Q: What does r²SCAN+rVV10 give for GeTe4Zr (Cmc21, No. 36)?
A: The hole effective mass in the heaviest direction is 0.84 m_e, the splitting between the top two valence bands at the VBM is 0.24 eV, the minimum CB to CB+1 separation ΔE_min around the CBM is 0.00 eV, the minimum energy spacing between the highest and second-highest valence bands near the band edge is 0.14 eV, the energy separation between the CBM and the opposite-spin conduction band edge is 0.00 eV and the depth of the highest opposite-spin valence state below the valence band maximum is 0.00 eV.

Task: estimate the r²SCAN+rVV10 result for alpha-Hg2MoO4.
Answer: hole effective mass in the heaviest direction 1.09 m_e, splitting between the top two valence bands at the VBM 0.90 eV, minimum CB to CB+1 separation ΔE_min around the CBM 0.00 eV, minimum energy spacing between the highest and second-highest valence bands near the band edge 0.68 eV, energy separation between the CBM and the opposite-spin conduction band edge 0.00 eV and depth of the highest opposite-spin valence state below the valence band maximum 0.00 eV

Q: What does r2SCAN give for Ag2Cl4Pd (Cmce, No. 64)?
A: The hole effective mass in the heaviest direction is 1.421 m_e, the splitting between the top two valence bands at the VBM is 0.21 eV, the maximum electron or hole effective mass over all directions is 4.06 m_e and the larger of the electron and hole density-of-states effective masses is 4.78 m_e.